LuGa2N3 in Imm2
functional: DD-PBE0
calculated band gap: 2.93 eV

GdTbZn2As2O2 in P4mm
functional: r2SCAN meta-GGA
distance to the next valence band of its spin: 0.00 eV

CeBiCl6 in C2/m, No. 12
functional: r2SCAN+rVV10
nearest neighbours (Bi–Cl): 2.70 Å
nearest neighbours (Ce–Cl): 2.74 Å

AuGe in P63/mmc, No. 194
functional: r2SCAN meta-GGA
shear modulus: 19.7 GPa
Young's modulus: 55.3 GPa
Poisson ratio: 0.41
density: 11.4 g/cm³
hydrostatic bulk modulus: 98.6 GPa
universal anisotropy index: 1.3

Ga4GeSb2Se in I-42m, No. 121
functional: r2SCAN and r2SCAN+rVV10
highest polar longitudinal frequency: 271 cm-1

TaNb4Ga3 in I4/mcm, No. 140
functional: r2SCAN meta-GGA
elastic constant (C11): 349 GPa
elastic constant (C12): 101 GPa
elastic constant (C13): 101 GPa
elastic constant (C33): 307 GPa
elastic constant (C44): 60.2 GPa
elastic constant (C66): 117 GPa

MnCoSb(100) surface in Fm-3m, No. 225, terminated by Sb over 4 Co and, on the other side, terminated by Sb over Mn4Sb2 and 4 Co
functional: r2SCAN meta-GGA
mean surface energy: 1.36 J/m²
mean tensile surface stress averaged over directions: 1.2 N/m

Mg2SiO4(100) (olivine structure) covered by V(110)
functional: r2SCAN+rVV10
spacing: 2.11 Å